DFT results

formula & symmetry & system & theory & lattice thermal conductivity within one 100 nm grain (a) [W/(m K)] & lattice thermal conductivity within one 100 nm grain (b) [W/(m K)] & lattice thermal conductivity within one 100 nm grain (c) [W/(m K)] \\
\hline
Ca2PbSi3O9 & P-1, #2 & at 300 K & r2SCAN meta-GGA & 1.6 & 1.5 & 1.2 \\